DFT results

At the r2SCAN level, the 193Ir Mössbauer resonance in ZnFeIrO6 (#163) shows an Ir isomer shift relative to Ir metal of 0.80 mm/s. At the r2SCAN level, LaCuGaGe2 (I-4m2) shows a plasma frequency of 5.05 eV, an RMS Fermi velocity of 6.61 ×10⁵ m/s, a λ × ρ0 of 14.1 ×10⁻¹⁶ Ω m², a minimum plasma frequency of 4.14 eV, a maximum plasma frequency of 6.50 eV and a product of bulk resistivity and mean free path (ρ0λ) along the optimal axis of 9.61 ×10⁻¹⁶ Ω m². At the r2SCAN shifted to the HSE06 gap level, Ba3Sc2Ge4O14 (#5) shows a RI (long-wavelength limit) of 1.81, an optical dielectric constant of 3.27, a refractive index at 589 nm of 1.83, a long-wavelength Δn of 0.047, a Δn(589 nm) of 0.050 and an Abbe number Vd of 44. At the r2SCAN+rVV10 level, amorphous As23Sb23Se54 (remark: a learned potential made the glass; this method failed its lab check; its conductivities tend to be low) shows a vibrational thermal conductivity at 100 K in the Allen–Feldman model of 0.144 W/(m·K), a vibrational thermal conductivity at 150 K in the Allen–Feldman model of 0.152 W/(m·K), a vibrational thermal conductivity at 200 K in the Allen–Feldman model of 0.156 W/(m·K), a vibrational thermal conductivity at 250 K in the Allen–Feldman model of 0.158 W/(m·K), a vibrational thermal conductivity at 400 K in the Allen–Feldman model of 0.160 W/(m·K) and a vibrational thermal conductivity at 500 K in the Allen–Feldman model of 0.160 W/(m·K). According to r2SCAN, MoNi14Cu (#123) has a net magnetic moment μ of 0.46 Bohr magnetons per atom. According to r2SCAN, RbAu2F8 (#2) has a m(Au) of 0.19 μB. At the HSE06 + spin-orbit coupling level, Al0.5625Ga0.4375As0.625Sb0.375/GaAs0.3125Sb0.6875 on InP(001) shows an electron barrier from Al0.5625Ga0.4375As0.625Sb0.375 into GaAs0.3125Sb0.6875 of -0.287 eV, a hole barrier from Al0.5625Ga0.4375As0.625Sb0.375 into GaAs0.3125Sb0.6875 of -0.492 eV, a calculated Eg(Al0.5625Ga0.4375As0.625Sb0.375) of 1.431 eV and a calculated Eg(GaAs0.3125Sb0.6875) of 0.652 eV. According to r2SCAN, Ta2NiAs (#38) has an imaginary part of the interband dielectric function at 0.5 eV of 43, an imaginary part of the interband dielectric function at 0.75 eV of 31, an imaginary part of the interband dielectric function at 1 eV of 27, an imaginary part of the interband dielectric function at 1.25 eV of 27, an imaginary part of the interband dielectric function at 1.5 eV of 29 and an imaginary part of the interband dielectric function at 2 eV of 24. According to r2SCAN, Am2(CN2)Cl2 (#12) has an energy above the ground-state hull of 0.0 meV per atom, an energy of cohesion of 5.04 eV per atom, a ρ of 6.95 g/cm3 and a formation enthalpy with spin-orbit coupling of -1.507 eV per atom. According to r2SCAN, Y4CuAl3 (P4/mmm) has an Y 4d orbital occupancy per atom of 2.2, an occupied Y 4d band centre relative to EF of -1.95 eV, a Cu 3d orbital occupancy per atom of 9.7, an occupied Cu 3d band centre relative to EF of -3.10 eV, an Al 3p orbital occupancy per atom of 2.2 and an occupied Al 3p band centre relative to EF of -2.03 eV. At the r2SCAN+rVV10 level, Sr3Sb2O (#63) shows a lightness in the CIE L*a*b* color space of 66, a CIELAB a* of -3, a CIELAB yellow-blue coordinate b* of 22 and a C*ab of 23. At the r2SCAN level, La9AlSn2 (#123) shows a stiffness coefficient c11 of 65.2 GPa, a stiffness coefficient c12 of 29.3 GPa, a stiffness coefficient c13 of 29.4 GPa, a stiffness coefficient c33 of 64.4 GPa, a stiffness coefficient c44 of 30.1 GPa and a stiffness coefficient c66 of 29.0 GPa.